First-principles data

rhombohedral Pb₂Rh₃S₂ (space group R3̄m) by DFT-r2SCAN => hull distance 0.0 meV atom⁻¹, cohesive energy 4.45 eV/atom, DOS at E_F 0.50 per eV per atom, γ_bare 8.26 mJ/(mol K²), mass density 9.82 g/cm³, spin-orbit-corrected formation energy per atom -0.433 eV/atom [measured: density = 9.74 g/cm³ (rhodplumsite)]
tetragonal Ir₅Rh₄V₄ (space group I4/m) by DFT-r2SCAN => hull distance 64 meV atom⁻¹, cohesive energy 6.30 eV/atom, DOS at E_F 0.83 per eV per atom, γ_bare 25.5 mJ/(mol K²), mass density 14.67 g/cm³, spin-orbit-corrected formation energy per atom -0.449 eV/atom
CaScTe2 (space group R-3m) by r2SCAN+rVV10 => hull distance 64 meV atom⁻¹, cohesive energy 4.44 eV/atom, DOS at E_F 0.56 per eV per atom, γ_bare 5.32 mJ/(mol K²), mass density 5.04 g/cm³, spin-orbit-corrected formation energy per atom -1.571 eV/atom
YbZr2H7 (space group I4mm) by DFT-r2SCAN => hull distance 0.0 meV atom⁻¹, cohesive energy 3.61 eV/atom, DOS at E_F 0.10 per eV per atom, γ_bare 2.3 mJ/(mol K²), mass density 6.77 g/cm³, spin-orbit-corrected formation energy per atom -0.639 eV/atom
tetragonal Sn₃ZnIr₄Sr₂ (space group P4̄m2) by DFT-r2SCAN => hull distance 15 meV atom⁻¹, cohesive energy 4.82 eV/atom, DOS at E_F 0.37 per eV per atom, γ_bare 8.8 mJ/(mol K²), mass density 10.59 g/cm³, spin-orbit-corrected formation energy per atom -0.462 eV/atom
Sr2RhPd3As4 (space group P-4m2) by DFT-r2SCAN => hull distance 55 meV atom⁻¹, cohesive energy 4.10 eV/atom, DOS at E_F 0.59 per eV per atom, γ_bare 13.9 mJ/(mol K²), mass density 7.55 g/cm³
cubic Pd₃NbSe₄ (space group P4̄3m) by r2SCAN+rVV10 => hull distance 145 meV atom⁻¹, cohesive energy 4.32 eV/atom, DOS at E_F 1.22 per eV per atom, γ_bare 22.96 mJ/(mol K²), mass density 6.21 g/cm³
tetragonal RuCoLaB₂ (space group I4̄m2) by DFT-r2SCAN => hull distance 34 meV atom⁻¹, cohesive energy 5.95 eV/atom, DOS at E_F 0.24 per eV per atom, γ_bare 2.85 mJ/(mol K²), mass density 7.30 g/cm³
tetragonal Ga₃ZnNi₄Sc₂ (space group P4̄m2) by DFT-r2SCAN => hull distance 83 meV atom⁻¹, cohesive energy 4.14 eV/atom, DOS at E_F 0.45 per eV per atom, γ_bare 10.6 mJ/(mol K²), mass density 6.78 g/cm³
orthorhombic Rh₂Fe₃Y₂B₄ (space group Fmmm) by DFT-r2SCAN => hull distance 95 meV atom⁻¹, cohesive energy 5.74 eV/atom, DOS at E_F 0.15 per eV per atom, γ_bare 3.8 mJ/(mol K²), mass density 7.32 g/cm³
orthorhombic Al₂BaSi₂ (space group Cmcm) by DFT-r2SCAN => hull distance 64 meV atom⁻¹, cohesive energy 4.02 eV/atom, DOS at E_F 0.15 per eV per atom, γ_bare 1.80 mJ/(mol K²), mass density 3.43 g/cm³
Li2In5 (space group P4/mbm) by DFT-r2SCAN => hull distance 24 meV atom⁻¹, cohesive energy 2.37 eV/atom, DOS at E_F 0.36 per eV per atom, γ_bare 6.02 mJ/(mol K²), mass density 6.11 g/cm³
SrAg3Al2 (space group Cmcm) by DFT-r2SCAN => hull distance 1 meV atom⁻¹, cohesive energy 3.21 eV/atom, DOS at E_F 0.35 per eV per atom, γ_bare 4.98 mJ/(mol K²), mass density 6.01 g/cm³
rhombohedral RuCo₃Y₂ (space group R3̄m) by DFT-r2SCAN => hull distance 22 meV atom⁻¹, cohesive energy 4.96 eV/atom, DOS at E_F 0.51 per eV per atom, γ_bare 7.26 mJ/(mol K²), mass density 7.76 g/cm³
orthorhombic WLa₂N₃ (space group Immm) by DFT-r2SCAN => hull distance 55 meV atom⁻¹, cohesive energy 6.33 eV/atom, DOS at E_F 0.38 per eV per atom, γ_bare 5.34 mJ/(mol K²), mass density 8.77 g/cm³, spin-orbit-corrected formation energy per atom -1.292 eV/atom
SrAgAs (space group P21/m) by DFT-r2SCAN => hull distance 49 meV atom⁻¹, cohesive energy 3.39 eV/atom, DOS at E_F 0.001 per eV per atom, γ_bare 0.009 mJ/(mol K²), mass density 6.28 g/cm³